Calculated properties

Compound; Symmetry; Theory; Result
Sr5Sb3; P63/mcm; r2SCAN+rVV10; "elastic constant (C11) 84.9 GPa; elastic constant (C12) 21.7 GPa; elastic constant (C13) 16.3 GPa; elastic constant (C33) 44.8 GPa; elastic constant (C44) 17.6 GPa"
Mg3TiAu4; Pmmm; r²SCAN; "elastic constant (C44) 56.6 GPa; elastic constant (C55) 62.1 GPa; elastic constant (C66) 54.1 GPa"
MnTi3S6; R-3; r²SCAN; "elastic constant (C11) 141 GPa; elastic constant (C12) 26.4 GPa; elastic constant (C13) 24.4 GPa; elastic constant (C33) 88.4 GPa; elastic constant (C44) 36.0 GPa; elastic constant (C14) -0.8 GPa"
VCr3Rh12; P4/mmm; r²SCAN; "elastic constant (C11) 380 GPa; elastic constant (C12) 171 GPa; elastic constant (C13) 170 GPa; elastic constant (C33) 380 GPa; elastic constant (C44) 186 GPa; elastic constant (C66) 190 GPa"
Ba2H3Br; P-3m1; r²SCAN; "elastic constant (C11) 63.4 GPa; elastic constant (C12) 21.5 GPa; elastic constant (C13) 16.9 GPa; elastic constant (C33) 50.8 GPa; elastic constant (C44) 18.7 GPa; elastic constant (C14) 8.8 GPa"
Pd3Cu4Au; P4/mmm; r²SCAN; "elastic constant (C11) 181 GPa; elastic constant (C12) 168 GPa; elastic constant (C13) 159 GPa; elastic constant (C33) 200 GPa; elastic constant (C44) 97.8 GPa; elastic constant (C66) 104 GPa"
LaRhSe; P3m1; r²SCAN; "elastic constant (C11) 173 GPa; elastic constant (C12) 136 GPa; elastic constant (C13) 58.2 GPa; elastic constant (C33) 150 GPa; elastic constant (C44) 38.9 GPa; elastic constant (C14) -0.2 GPa"
EuCuSn2; Cmcm; r²SCAN; "elastic constant (C44) 40.1 GPa; elastic constant (C55) 39.1 GPa; elastic constant (C66) 25.1 GPa"